Li2CuIn(110) surface (F-43m) by r2SCAN => surface energy 0.87 J/m2
VFe4AlSi2 (R-3m) by r2SCAN + SOC (remark: The undoped crystal's own electrons and holes change the coefficient by 10 μV/K or more up to 10¹⁸ per cm³ at 600 K and up to 10¹⁹ at 900 K, and the second set's often at heavier doping and lower temperature too. Those values hang on the gap, and on giving electrons and holes the same relaxation time) => undoped conductivity over relaxation time (a, 600 K) 0.039 ×10¹⁸ per Ω m s, undoped conductivity over relaxation time (a, 900 K) 0.60 ×10¹⁸ per Ω m s, undoped conductivity over relaxation time (c, 600 K) 0.037 ×10¹⁸ per Ω m s, undoped conductivity over relaxation time (c, 900 K) 0.53 ×10¹⁸ per Ω m s